Computed values

## Pb2RuTaO6 (P4/mmm), +2% biaxial strain in the (110) plane, other dimensions held
PBEsol+DMFT results
linear specific heat coefficient γ: 28.94 mJ/(mol K²)

## La₂ZrS₅ (Pnma, no. 62)
r²SCAN results
vibrational entropy at 50 K: 21.6 J/(mol K)
vibrational entropy at 100 K: 75.2 J/(mol K)
vibrational entropy at 200 K: 173.6 J/(mol K)
vibrational entropy at 298 K: 244.0 J/(mol K)
vibrational entropy at 600 K: 377.6 J/(mol K)
vibrational entropy at 1000 K: 478.4 J/(mol K)